First-principles data

Task: estimate the r2SCAN result for Ho2Ni2Sn (space group P4/mbm).
Answer: ωp 4.14 eV, rms band velocity at the Fermi level 4.85 ×10⁵ m/s, figure of merit ρ0λ 15.0 ×10⁻¹⁶ Ω m², minimum unscreened plasma frequency 3.39 eV, max. plasma freq. 5.35 eV and resistivity–mean free path product along the best axis 10.1 ×10⁻¹⁶ Ω m²

Task: estimate the r²SCAN+rVV10 with HSE06 band edges result for P21/m Nb2Se3(10-1) on I-42d AgGaSe2(110) (remark: this method failed a lab check: a barrier's change between two metals on one substrate).
Answer: electron Schottky barrier 0.17 eV and hole Schottky barrier 1.21 eV

Task: estimate the r2SCAN result for SrBi6O4(PO4)4 (space group P-1).
Answer: static k value 33.8

Task: estimate the PET-OMat-S (machine-learned potential) result for AgCo₂BO₄ (space group I4̄2m, #121) (remark: not the ground state).
Answer: elastic modulus C44 58.17 GPa, Poisson's ratio (Hill) 0.356, longitudinal acoustic velocity (polycrystalline average) 5.909 km/s, shear sound speed (polycrystalline) 2.790 km/s and Debye characteristic temperature from elastic data 423.8 K